Computed values

## rhombohedral La2RhSe in R-3m, rhombohedral
r2SCAN results
cell volume V (hexagonal axes): 334.3 Å³
number of formula units Z: 3